Simulation summary

According to OFR2, FeCoP (P-62m) has a conventional cell volume of 95.40 Å³, a number of atoms in the cell of 9 and a volume per atom of 10.60 Å³.

According to r2SCAN+U, KAgNi₂F₆ (Pmc2₁) has a conventional cell volume of 250.2 Å³ and a number of atoms in the cell of 20.

According to SevenNet-l3i5+D3(BJ) (machine-learned potential), ScYSi₂O₇ (C2) has a unit cell volume of 270.3 Å³, a number of atoms in the cell of 22 and a volume per atom of 12.28 Å³.

According to r2SCAN+rVV10, NiCoMnMo₄B₇N₇S₈Cl₆ (P-3) has a cell volume (Z = 2) of 1124 Å³.

At the GGA-PBEsol level, ordered Al₀.₅Ga₁.₅O₃ (Pc) shows a volume of the unit cell (20 atoms) of 183.2 Å³ and a volume per atom of 9.160 Å³.

At the r²SCAN level, In₃Ga₂As₂Sb₃ (C2) shows a unit cell volume of 596.9 Å³ and a number of formula units Z of 2.

According to SOGGA, K2NiF4-type Ca₂SiO₄ has a cell volume V of 147.2 Å³ and a number of atoms in the cell of 14.

According to rev-vdW-DF2, HfTaGe₂ (P4/mmm) has a volume of the unit cell (Z = 1) of 76.16 Å³ and a volume per atom of 19.04 Å³.

According to GAM, InAlB₂P₄ (Pmm2) has a conventional cell volume of 133.5 Å³ and a number of formula units Z of 1.

At the PBE+D3(BJ) level, SbVTe₄ (Pmn2₁) shows a unit-cell volume (12 atoms) of 313.3 Å³.

At the HSE level, CaAg₃Zn₂ (Cmmm) shows a conventional cell volume of 238.2 Å³ and a number of atoms in the cell of 12.

At the TM level, ordered LaAs₀.₅Sb₀.₅ (P4/mmm) shows a unit cell volume of 126.3 Å³, a number of atoms in the cell of 4 and a volume per atom of 31.57 Å³.